orthorhombic YOF [Pca21]
functional: HSE06
cell volume V (12 atoms): 165.1 Å³

orthorhombic NbGa [Cmcm]
functional: r2SCAN+SOC
cell volume V: 131.8 Å³
number of atoms in the cell: 8

monoclinic CaCeAg2Cl8 [P2/m]
functional: r2SCAN+rVV10
cell volume V (Z = 1): 316.8 Å³

rhombohedral Ga6NP4As [R3]
functional: r2SCAN
cell volume V (hexagonal axes): 677.6 Å³
number of atoms in the cell: 36

monoclinic ordered HfTa0.5Nb0.5Si0.5Ge0.5 [C2/c]
functional: r2SCAN
cell volume V (24 atoms): 431.6 Å³
volume per atom: 17.98 Å³

zincblende SiC
functional: LDA
cell volume V: 81.11 Å³
number of atoms in the cell: 8

tetragonal LiSrSb [P4/nmm]
functional: PET-OMat-S (machine-learned potential)
cell volume V (6 atoms): 168.2 Å³

rhombohedral Cd3Zn2SSe4 [R3m]
functional: HSE06
cell volume V (hexagonal axes): 777.1 Å³
number of formula units Z: 3

tetragonal CdHfAs2O8 [I-4m2]
functional: PBEsol
cell volume V: 292.0 Å³
number of atoms in the cell: 24

LuCuGe [P63/mmc]
functional: r2SCAN
cell volume V (Z = 2): 107.6 Å³

La2PdIrIn4 [Amm2]
functional: optB88-vdW
cell volume V: 383.9 Å³
number of formula units Z: 2
volume per atom: 23.99 Å³

orthorhombic TiRhP [Pnma]
functional: r2SCAN
cell volume V (12 atoms): 164.0 Å³
volume per atom: 13.67 Å³

cubic MgY3N [Pm-3m]
functional: PBEsol
cell volume V (5 atoms): 112.2 Å³
volume per atom: 22.44 Å³

rhombohedral Mo2RhNiAl4 [R-3m]
functional: MACE-MPA-0 (machine-learned potential)
cell volume V (hexagonal axes): 332.0 Å³
number of atoms in the cell: 24
volume per atom: 13.83 Å³

triclinic ordered TiTa0.5Nb0.5O4 [P1]
functional: r2SCAN+U
cell volume V (12 atoms): 135.4 Å³

monoclinic NiGeTe [P21/c]
functional: r2SCAN
cell volume V (Z = 4): 228.7 Å³

hexagonal InAlGe [P63/mmc]
functional: PBEsol
cell volume V (6 atoms): 130.9 Å³
volume per atom: 21.82 Å³

monoclinic Mg3Zn3HfO8 [C2/m]
functional: HSE06
cell volume V (30 atoms): 318.4 Å³
volume per atom: 10.61 Å³

Ba2CaMgCd2P2As2 [Cm]
functional: MS0
cell volume V (20 atoms): 528.1 Å³
volume per atom: 26.41 Å³

monoclinic Ir3Al4 [C2/m]
functional: PBE
cell volume V (14 atoms): 244.0 Å³

tetragonal BaIrGe [P4/nmm]
functional: r2SCAN
cell volume V: 177.1 Å³
number of formula units Z: 2

cubic Ti2Pt6B [Fm-3m]
functional: MACE-MPA-0 (machine-learned potential)
cell volume V: 535.3 Å³
number of formula units Z: 4
volume per atom: 14.87 Å³

orthorhombic GaRuO4 [P21212]
functional: HSE06
cell volume V (12 atoms): 121.2 Å³

cubic HfSTe [F-43m]
functional: PBEsol
cell volume V: 1284 Å³
number of formula units Z: 16

orthorhombic MnP2O7 [Cmcm]
functional: r2SCAN+U
cell volume V (40 atoms): 482.8 Å³

orthorhombic KHg(OCN)3 [Pnma]
functional: HSE06
cell volume V (Z = 4): 772.2 Å³

orthorhombic TiTa3C [Amm2]
functional: r2SCAN
cell volume V (Z = 2): 156.6 Å³

Ni3AuSn2 [P-3m1]
functional: HISS
cell volume V: 86.70 Å³
number of atoms in the cell: 6

perovskite CuSeO3 [Pnma]
functional: r2SCAN
cell volume V (20 atoms): 235.4 Å³
volume per atom: 11.77 Å³

rhombohedral Mn2GaCr3S8 [R-3m]
functional: r2SCAN
cell volume V (hexagonal axes): 781.6 Å³
number of formula units Z: 3

monoclinic MgGeO3 [P21/c]
functional: r2SCAN
cell volume V (40 atoms): 450.4 Å³

VSb3S6 [P21/m]
functional: r2SCAN+rVV10
cell volume V: 481.0 Å³
number of atoms in the cell: 20